Computed values

According to PBE, B4C3 (R-3m) has a cell volume (hexagonal axes) of 133.5 Å³ and a number of formula units Z of 3.
At the r2SCAN+rVV10 level, In₃₆ReSe₁₈Te₁₇ (P3m1, no. 156) shows a unit cell volume of 2279 Å³ and a number of formula units Z of 1.
According to r2SCAN+SOC, PdY₃Zn₂ (P4/mmm, no. 123) has a unit cell volume (6 atoms) of 132.9 Å³.
At the HSE06 level, Al₃As₆Bi₂Ga₄In (Cm, no. 8) shows a conventional cell volume of 823.2 Å³ and a number of atoms in the cell of 32.
At the rev-vdW-DF2 level, double perovskite La₂MgO₆Ti shows a conventional cell volume of 244.8 Å³ and a number of formula units Z of 2.
According to r2SCAN, AlAu₄Ga₃La₂ (P4̄m2, no. 115) has a volume of the conventional unit cell of 208.1 Å³ and a number of atoms in the cell of 10.
According to PBEsol, BeHgPbSe4 (Aem2) has a unit-cell volume (Z = 4) of 731.4 Å³.
At the r2SCAN level, WP12O24 (P-1) shows a conventional cell volume (37 atoms) of 471.4 Å³ and a volume per atom of 12.74 Å³.
At the r2SCAN level, Ba₃F₁₆Mg₄Sr (Cm, no. 8) shows a unit cell volume of 681.6 Å³, a number of formula units Z of 2 and a volume per atom of 14.20 Å³.
At the SOGGA level, FeIr₄ (I4/m, no. 87) (remark: not the ground state) shows a unit cell volume (Z = 2) of 134.1 Å³.
At the PET-MAD-S 1.6 (machine-learned potential) level, Ga₂SbSeTe₃ (Cm, no. 8) shows a conventional cell volume (14 atoms) of 445.2 Å³.
At the HSE06 level, BaC₂Ru₂ (I4/mmm, no. 139) shows a volume of the conventional unit cell (Z = 2) of 162.7 Å³.
According to HSE06, Sc2CSe (R3m) has a cell volume V (hexagonal axes) of 255.0 Å³ and a number of atoms in the cell of 12.
At the r2SCAN level, Cu₂O₄PdPt (P2/m, no. 10) shows a cell volume of 88.67 Å³, a number of atoms in the cell of 8 and a volume per atom of 11.08 Å³.
At the BEEF-vdW level, Li2MgSiTe4 (I-4) shows a cell volume (Z = 2) of 503.3 Å³.
At the r2SCAN+rVV10 level, HgSe₂V (P6₃/mmc, no. 194) shows a volume of the unit cell (8 atoms) of 178.9 Å³.